First-principles data

DFT (r2SCAN) run on Hf2C (R-3m) finished: calculated density = 12.50 g/cm3, energy above the convex hull of competing phases = 38 meV atom⁻¹, cohesion energy = 7.52 eV/atom, density of states at the Fermi energy = 0.65 per eV per atom
GFN1-xTB (tight binding) run on V3HfCN3 (P4mm) finished: lowest zone-center optical phonon frequency (negative if imaginary) = 69.37 cm^-1